DFT results

PBEsol+D3(BJ) gives SrGa2 [P6/mmm] (ε_[1-100] = +4.5%, uniaxial) (remark: without LO-TO splitting) a highest optical phonon frequency at Γ of 228 cm⁻¹. GGA-PBEsol gives SnCd4Se5 [I-4] (+1% (001) biaxial strain) (remark: without LO-TO splitting) a highest optical phonon frequency at Γ of 180 cm⁻¹. PET-MAD-S 1.6 (machine-learned potential) gives TaAgCu2 [Fm-3m] (remark: without LO-TO splitting) a highest optical phonon frequency at Γ of 213 cm⁻¹. HSEsol predicts that VGeAs [I4mm] (remark: without LO-TO splitting) has a highest optical phonon frequency at Γ of 282 cm⁻¹.